Crystal & Symmetry & System & Method & Lattice thermal conductivity along the a axis within a single 100 nm grain [W/(m·K)] & Lattice thermal conductivity κL of an individual 100 nm crystallite along the b axis [W/(m·K)] & κL along c in a single 100 nm grain [W/(m·K)] \\
\hline
CaVF4 & I41md & at 300 K & r2SCAN+U & 4.2 & 4.2 & 5.8 \\